Computed values

crystal	space group	theory	remark	net spin moment [μB/atom]
MnVO(PO4)	P-1	r2SCAN+U	-	0.00
Cs2RbYCl6	Fm-3m	r2SCAN+rVV10	-	0.00
AgUOsO6	P21	r2SCAN+U	-	0.00
orthorhombic Co3 Cs2 Se4	Ibam	r2SCAN meta-GGA	-	0.00
lacunar spinel GaTi4S8	-	DFT (PBE)	-	0.00
monoclinic Ag2 Au1 S3 Sb1	Cc	r2SCAN+rVV10	-	0.00
trigonal As2 Mn1 Ni1	P-3m1	DFT (PBE)	-	0.00
cubic Cl6 Cs2 Re1	Fm-3m	r2SCAN+rVV10	-	0.00
(SeCl3)(SO3Cl)	P-3	r2SCAN meta-GGA	-	0.00
trigonal I6 Pd1 Sn1	P-31c	r2SCAN+rVV10	-	0.00
orthorhombic Co1 Ge7 Y3	Amm2	r2SCAN meta-GGA	-	0.00
trigonal As2 Be2 Mg1	P-3m1	DFT (PBE)	-	0.00
cubic Ag1 Gd1 Pd6	Fm-3m	r2SCAN meta-GGA	the magnetic order is undecided	0.00
tetragonal La2 O2 Sb1	I4/mmm	HSE06 hybrid DFT	-	0.00
hexagonal Ac1 I6 Pr1	P-6	r2SCAN+rVV10	4f moments left out	0.00
hexagonal Ba2 Na3 P3 Sr1	P-62m	HSEsol	-	0.00
orthorhombic Cr1 O6 Te1 Yb1	P2_12_12	r2SCAN+U	-	0.00
tetragonal C1 Ni1 Th1	P4_2/mmc	r2SCAN meta-GGA	-	0.00
rhombohedral Li1 Se2 Y1	R-3m	r2SCAN+rVV10	-	0.00
monoclinic Ba1 H4 Pt1	P2_1/c	r2SCAN+rVV10	-	0.00
ZnHfF6	Fm-3m	r2SCAN meta-GGA	-	0.00
monoclinic B1 H1 O2	Pc	r2SCAN+rVV10	-	0.00
triclinic Ag1 P5 Si3 Zn1	P1	HSEsol	-	0.00
Co2TiO4	Cmmm	r2SCAN+U+rVV10	-	0.00